Simulation summary

Ba3NiRu2O9 (P-3m1) was studied in r2SCAN meta-GGA, where its mean-field ordering temperature equals 477 K. Within r2SCAN meta-GGA, BaSr3Sn2 (Pmc21) is found to have a hole effective mass along a of 0.17 m₀, a hole effective mass along the c axis of 0.88 m₀ and a hole mass along the b-axis of 2.8 m₀. Sb2Se (P-3m1) was studied in r²SCAN+rVV10, where its density of states at the Fermi level with spin-orbit coupling equals 0.04 per eV per atom. The point defect Te_i in Ba2CaTe3 (P-3m1) was studied in r²SCAN+rVV10 with HSE06 band edges, where its double donor level (+/2+) above Ev equals 0.07 eV, its double donor level (+/2+) below Ec equals 2.12 eV, its donor level (0/+) above Ev equals 0.21 eV and its donor level (0/+) below Ec equals 1.97 eV. The point defect H_i in NdBi2O4Br (P4/mmm) was studied in HSE06 hybrid DFT (remark: 4f levels left out), where its donor level (0/+) above Ev equals 2.14 eV and its donor level (0/+) below Ec equals 0.00 eV. Ba2GdO4 (I4/mmm) was studied in r2SCAN meta-GGA, where its heat of formation equals -2.9 eV atom⁻¹. TiSi2S6 (P-31m) was studied in DFT-LDA, where its density of states within about 0.2 eV of the Fermi energy equals 0.144 states/eV per atom. Zr2NbC3 (Fddd) was studied in r2SCAN meta-GGA, where its magnetization M equals 0.0 μB/atom.